Within isotropic Eliashberg theory in PBEsol, L10 PtZn (P4/mmm) is found to have a superconducting Tc within the isotropic approximation to Eliashberg theory of 0.0 K.